Q: What does r2SCAN give for the 193Ir Mössbauer spectrum of Ca2MgIr3Si4 in P-4m2?
A: The mean isomer shift against Ir metal is 1.11 mm/s.

Q: What does r2SCAN give for Ir-193 Mossbauer data on LaY2Ir9 in R-3m, rhombohedral?
A: The mean isomer shift against Ir metal is 0.93 mm/s.